Computed values

| crystal | symmetry | theory | lithium electric field gradient (Vzz) [×10²¹ V/m²] |
|---|---|---|---|
| LiHg3 | P63/mmc | r2SCAN | -0.02 |